Computed values

- Sn3Si2 (space group Imm2, #44): r2SCAN conventional cell volume (20 atoms) 572.7 Å³
- L10 PdAu: MACE-MPA-0 (machine-learned potential) conventional cell volume (2 atoms) 33.53 Å³
- CoPtNi6Si8 (space group Pm): PBEsol conventional cell volume 194.7 Å³, number of formula units Z 1, volume per atom 12.17 Å³
- vanadium diantimonide (space group I4/mcm, #140): r2SCAN conventional cell volume (Z = 4) 257.5 Å³
- Zr3MgN (space group Pm-3m, #221): HSE06 conventional cell volume (Z = 1) 91.13 Å³
- AlAu4Hf (space group Cmmm, #65): HSE06 conventional cell volume (12 atoms) 209.1 Å³
- InGa3P2As2 (space group Cm): LDA conventional cell volume 359.2 Å³, number of formula units Z 2, volume per atom 22.45 Å³
- dicalcium nitride hydride (space group P-3m1, #164): vdW-DF-C09 conventional cell volume (4 atoms) 63.25 Å³
- AlIrW6 (space group Pm-3, #200): PET-OMat-S (machine-learned potential) conventional cell volume 126.1 Å³, number of atoms in the cell 8, volume per atom 15.77 Å³
- barium orthovanadate (space group R-3m, #166): r2SCAN conventional cell volume (hexagonal axes) 619.7 Å³, number of formula units Z 3
- Ca2Cu2Ga (space group C2/c): PBEsol conventional cell volume (Z = 4) 398.5 Å³
- lithium chloride (space group P63mc, #186): r2SCAN conventional cell volume 81.76 Å³, number of formula units Z 2